DFT results

- CrMnAlC in P3̄m1, no. 164: r²SCAN worst-axis ρ0λ 129 ×10⁻¹⁶ Ω m², current spin polarization -31 %
- La2Pt4GaSn3 in P-4m2: r²SCAN worst-axis ρ0λ 51.2 ×10⁻¹⁶ Ω m²
- LaYTeS in R3m, no. 160: r²SCAN+rVV10 worst-axis ρ0λ 195 ×10⁻¹⁶ Ω m²
- Cr₃PdB₃ in Cmcm, no. 63: r²SCAN worst-axis ρ0λ 61.9 ×10⁻¹⁶ Ω m²
- Ba2Au5In3 in Ibam: r²SCAN worst-axis ρ0λ 28.3 ×10⁻¹⁶ Ω m²
- Mg₃Cu₄Ga₄ in Immm, no. 71: r²SCAN worst-axis ρ0λ 16.8 ×10⁻¹⁶ Ω m²
- U₂Ni₃PtSi₄ in P4̄m2, no. 115: r²SCAN worst-axis ρ0λ 35.1 ×10⁻¹⁶ Ω m²
- Re₃B in Cmcm, no. 63: r²SCAN worst-axis ρ0λ 16.5 ×10⁻¹⁶ Ω m²
- Rh₄CuGa₃ in R3̄m, no. 166: r²SCAN worst-axis ρ0λ 15.0 ×10⁻¹⁶ Ω m²
- V5W6Mo in Immm: r²SCAN worst-axis ρ0λ 8.60 ×10⁻¹⁶ Ω m²
- Ca₄ZnIn₃ in P4/mmm, no. 123: r²SCAN worst-axis ρ0λ 19.0 ×10⁻¹⁶ Ω m²
- Sc₄TiAl in Cmmm, no. 65: r²SCAN worst-axis ρ0λ 43.0 ×10⁻¹⁶ Ω m²
- Ca4Ni2CuC5 in C2/m: r²SCAN worst-axis ρ0λ 75.8 ×10⁻¹⁶ Ω m²
- CaZrAu2Ga2 in P-6m2: r²SCAN worst-axis ρ0λ 25.9 ×10⁻¹⁶ Ω m²
- Ta3NbS8 in R-3m: r²SCAN+rVV10 worst-axis ρ0λ 140 ×10⁻¹⁶ Ω m²
- Nb₂Rh₂Pd in C2/m, no. 12: r²SCAN worst-axis ρ0λ 11.8 ×10⁻¹⁶ Ω m²
- Y2Cu6Al in P-3m1: r²SCAN worst-axis ρ0λ 16.2 ×10⁻¹⁶ Ω m²
- Sr₄YZn₅ in P4/mmm, no. 123: r²SCAN worst-axis ρ0λ 26.2 ×10⁻¹⁶ Ω m²
- Sc₈PTe₃S₃ in R3̄m, no. 166: r²SCAN worst-axis ρ0λ 149 ×10⁻¹⁶ Ω m²
- Pd5AlSi in P4/mmm: r²SCAN worst-axis ρ0λ 16.1 ×10⁻¹⁶ Ω m²
- Sc₄Pt₂AgAu in R3̄m, no. 166: r²SCAN worst-axis ρ0λ 12.4 ×10⁻¹⁶ Ω m²
- ZrNb₄Ru₅ in P4/mmm, no. 123: r²SCAN worst-axis ρ0λ 14.3 ×10⁻¹⁶ Ω m², current spin polarization 7 %
- Ca₃La₂Ir₂ in C2/m, no. 12: r²SCAN worst-axis ρ0λ 52.4 ×10⁻¹⁶ Ω m²
- Sr2Pt4AuAs3 in P-4m2: r²SCAN worst-axis ρ0λ 32.0 ×10⁻¹⁶ Ω m²
- Sr₂NiAgN in P4/mmm, no. 123: r²SCAN worst-axis ρ0λ 31.2 ×10⁻¹⁶ Ω m², current spin polarization -28 %
- Sr₂Pd₂Bi in Immm, no. 71: r²SCAN+rVV10 worst-axis ρ0λ 377 ×10⁻¹⁶ Ω m²
- Y₄Ni₄Al in C2/m, no. 12: r²SCAN worst-axis ρ0λ 25.6 ×10⁻¹⁶ Ω m²
- Hf₃VIn₂C₂ in P3m1, no. 156: r²SCAN worst-axis ρ0λ 108 ×10⁻¹⁶ Ω m²
- Ag₈Au₂Zn in C2/m, no. 12: r²SCAN worst-axis ρ0λ 11.2 ×10⁻¹⁶ Ω m²
- Li₉Al₄ in C2/m, no. 12: r²SCAN worst-axis ρ0λ 29.7 ×10⁻¹⁶ Ω m²
- Ca4HfTa3N8 in R-3m: r²SCAN worst-axis ρ0λ 22.9 ×10⁻¹⁶ Ω m²
- Sr₂Ag₃In in Cm, no. 8: r²SCAN worst-axis ρ0λ 28.1 ×10⁻¹⁶ Ω m²